r2SCAN+rVV10 run on TlAg2CdCl8 (P2/m) finished: mean electron effective mass = 4.70 m_e
DFT-r2SCAN run on InSc2Al2N5 (Imm2) finished: mean electron effective mass = 0.78 m_e
r2SCAN+rVV10 run on cesium potassium sodium sulfide CsKNa₂S₂ (P4mm, tetragonal) finished: mean electron effective mass = 0.32 m_e
r2SCAN+rVV10 run on cesium yttrium scandium selenide Cs₃YSc₂Se₆ (C2/m, monoclinic) finished: mean electron effective mass = 0.56 m_e
DFT-r2SCAN run on KRbAl2S4 (Pm) finished: mean electron effective mass = 0.39 m_e
DFT-PBEsol run on Cs₂K₂NaLi₃Te₄ (Fmm2, orthorhombic) finished: mean electron effective mass = 0.24 m_e
r2SCAN+rVV10 run on rubidium gallium hafnium selenide RbGaHfSe₃ (P2₁/m, monoclinic) finished: mean electron effective mass = 0.59 m_e
DFT-r2SCAN run on magnesium molybdenum oxide MgMoO₄ (I4₁/a, tetragonal) finished: mean electron effective mass = 1.38 m_e
r2SCAN+rVV10 run on cesium cerium terbium sulfide Cs₃Ce₂TbS₆ (C2/m, monoclinic) finished: mean electron effective mass = 0.60 m_e
DFT-r2SCAN run on NaBa3Nd3Si6O20 (Ama2) finished: mean electron effective mass = 0.51 m_e
rVV10 run on 1T-HfS₂ finished: mean electron effective mass = 0.62 m_e
DFT-r2SCAN run on Pm₃OSF₅ (Pm, monoclinic) finished: mean electron effective mass = 0.69 m_e
DFT-r2SCAN run on In₂AsPO₆ (R3m, rhombohedral) finished: mean electron effective mass = 0.52 m_e
DFT-r2SCAN run on BaSc₂(SeO₃)₄ (P1̄, triclinic) finished: mean electron effective mass = 3.00 m_e
r2SCAN+rVV10 run on NH₂TeF₅ (P2₁, monoclinic) finished: mean electron effective mass = 0.91 m_e
DFT-PBEsol run on molybdenum tin lead oxide Mo₄SnPb₃O₁₆ (R3, rhombohedral) (remark: doubtful) finished: mean electron effective mass = 2.97 m_e
DFT-r2SCAN run on PuO(AsO₄) (C2/c, monoclinic) finished: mean electron effective mass = 41.00 m_e
DFT-r2SCAN run on TlLuP₂S₆ (P2₁, monoclinic) finished: mean electron effective mass = 1.40 m_e
r2SCAN+rVV10 run on cesium sodium thallium bromide CsNaTlBr₃ (P2₁/m, monoclinic) finished: mean electron effective mass = 0.93 m_e
DFT-r2SCAN run on barium aluminum gallium selenide Ba₂Al₃GaSe₈ (Pm, monoclinic) finished: mean electron effective mass = 0.55 m_e
r2SCAN+rVV10 run on cesium erbium cadmium selenide CsErCdSe₃ (Cmcm, orthorhombic) finished: mean electron effective mass = 0.53 m_e
DFT (LDA) run on ordered CaSe₀.₂₅Te₀.₇₅ (Cmmm, orthorhombic) (remark: doubtful) finished: mean electron effective mass = 0.32 m_e
r2SCAN+D3(BJ) run on C₁₆H₁₁ITe (P1, triclinic) finished: mean electron effective mass = 1.61 m_e
DFT-r2SCAN run on CsTlRhF6 (P312) finished: mean electron effective mass = 50.00 m_e